At the r²SCAN level, tetragonal PdCrTiO₆ (space group P4₂nm, tetragonal) shows a separation of the two highest valence bands in the VBM spin channel of 0.03 eV. According to r²SCAN, tetragonal Sr₂Ca₂Ru₄SiGe₃ (space group I4mm, tetragonal) (+1.6% (001) biaxial strain) has an a of 6.228 angstrom, a c-axis length of 13.65 angstrom, a crystal density of 5.683 g/cm^3, an average nearest-neighbour interatomic distance of 2.649 angstrom, a distance from calcium to the closest atom in its first coordination shell of 2.983 angstrom and a longest center-to-vertex distance in the Ca coordination polyhedron of 3.596 angstrom. At the r²SCAN level, orthorhombic SmZn₂ (space group Imma, orthorhombic) shows an a-axis resistivity at room temperature of 50 micro-ohm cm, a resistivity ρb at room temperature of 76 micro-ohm cm and a c-axis resistivity at room temperature of 51 micro-ohm cm. According to r²SCAN+rVV10, the (1̄11) surface of triclinic CuP₁₀ (space group P1̄, triclinic) (terminated by P over 2 Cu) has a P surface-atom displacement along the outward normal, referenced to the slab center of 0.07 angstrom. At the r²SCAN + spin-orbit coupling level, holes in GaF3 (space group R-3c) (remark: The holes are so heavy that they may hop rather than move in bands, which the calculation assumes) shows a Seebeck coefficient S at T = 900 K and doping concentration 1e+18 cm⁻³ of 940 uV/K, a Seebeck coefficient S at T = 900 K and doping concentration 1e+19 cm⁻³ of 742 uV/K, a Seebeck coefficient S at T = 900 K and doping concentration 1e+20 cm⁻³ of 544 uV/K and a Seebeck coefficient S at T = 900 K and doping concentration 1e+21 cm⁻³ of 345 uV/K. According to r²SCAN, tetragonal Mg₂Pd₃Zn (space group P4/mmm, tetragonal) has a Pd–Zn nearest-neighbor distance of 2.63 angstrom and a Mg–Pd nearest-neighbor distance of 2.74 angstrom. According to r²SCAN, NiPt2Au (space group R-3m) has a Ni–Pt nearest-neighbor distance of 2.58 angstrom and a nearest-neighbour Au–Au distance of 2.77 angstrom. According to r²SCAN, trigonal BaGeTeO₆ (space group P3̄1c, trigonal) has an in-plane (ab) electron effective mass of 0.45 m_0 and a conduction-band effective mass along c of 0.71 m_0. At the r²SCAN+rVV10 level, the cubic LaSe(100)/trigonal Pr₂O₂S(011̄1) interface (remark: this method failed a lab check: work of separation) shows a separation work of 0.701 J/m^2. At the r²SCAN+rVV10 with HSE06 band edges level, hexagonal BN(0001) covered by hexagonal Hf(0001), lattice match 2 (remark: this method failed a lab check: a barrier's change between two metals on one substrate) shows an n-type SBH of 2.06 eV and a p-type SBH of 3.46 eV. At the r²SCAN level, tetragonal K₄Mg₃H₁₀ (space group I4/mmm, tetragonal) shows a second-order elastic constant C11 of 62.4 GPa, a second-order elastic constant C12 of 16.9 GPa, a second-order elastic constant C13 of 15.0 GPa, a second-order elastic constant C33 of 55.5 GPa, a second-order elastic constant C44 of 23.0 GPa and a second-order elastic constant C66 of 36.9 GPa. According to r²SCAN+rVV10, F-43m GaN(111)A on P63/mmc WSe2(0001) has a separation work of 0.62 J/m^2, a closest atomic contact across the interface of 2.80 angstrom and a potential step due to the interface dipole of 0.25 eV. At the r²SCAN with HSE06 band edges level, europium incorporated on the zinc sublattice (EuZn) in spinel ZnAl₂S₄ (under the most favorable growth conditions for the defect) shows a formation energy in the +1 charge state with the Fermi level at the valence band maximum of 1.22 eV and a formation energy in the 0 charge state with the Fermi level at the valence band maximum of 2.43 eV. At the r²SCAN+rVV10 with HSE06 band edges level, a film of orthorhombic KAs(001) on tetragonal MgSb₂O₆(100) shows a valence band discontinuity ΔEv (positive if higher in KAs) of 3.30 eV and a conduction band discontinuity ΔEc (positive if higher in KAs) of 1.38 eV. At the r²SCAN+rVV10 level, the monoclinic CaAl₄O₇(110)/cubic Ge(111) interface shows a separation work of 1.39 J/m^2, a closest atomic contact across the interface of 1.90 angstrom and a potential step due to the interface dipole of -1.62 eV. At the r²SCAN level, tetragonal Tb₂O₂Te (space group I4/mmm, tetragonal) (remark: 4f moments left out) shows a total magnetic moment per atom of 0.00 μB/atom. According to GLLB-SC, tetragonal B₂PAs (space group I4̄2d, tetragonal) has a theoretical lowest direct bandgap of 1.913 eV. At the r²SCAN+rVV10 level, tetragonal Gd₃Si₆N₁₁ (space group P4bm, tetragonal) shows a shear modulus of 105 GPa and a Young's modulus of 257 GPa. At the r²SCAN+rVV10 level, strontium incorporated on the potassium sublattice (SrK) (site 2 of 2) in rhombohedral K₂PbHgCl₆ (space group R3, rhombohedral) (1 of 6 replaced) shows a theoretical widest band gap in the vicinity of the Fermi level of 1.347 eV and a theoretical HOMO-LUMO gap of 0.402 eV. At the r²SCAN+rVV10 level, orthorhombic CsLiPu₂Se₄ (space group Cmcm, orthorhombic) shows an unsigned on-site spin magnetic moment (Pu, w/ SOC) of 4.65 μ_B. At the SCAN+rVV10 level, TiP-type MoC (P = 4 GPa) shows a D(E) averaged from about 0.2 eV below to about 0.2 eV above EF of 0.320 states/eV per atom. At the r²SCAN+rVV10 level, Zn4Te3Se (space group P-43m) shows an averaged Zn self-IFC of 90 N/m, an averaged Te self-IFC of 132 N/m and an averaged Se self-IFC of 122 N/m. According to r²SCAN, monoclinic KAgBiCl₆ (space group C2, monoclinic) (remark: without LO-TO splitting) has a highest-frequency Γ mode without LO–TO splitting of 259 1/cm. At the GW (G₀W₀@r²SCAN) level, orthorhombic InGaAlSb₃ (space group Imm2, orthorhombic) shows a theoretical direct gap Eg^dir of 0.98 eV, a quasiparticle renormalization factor Z at the VBM of 0.77, a renormalisation factor Z at the conduction-band minimum of 0.78, a theoretical Eg^SOC of 0.77 eV and a theoretical lowest direct energy gap with spin–orbit effects of 0.77 eV.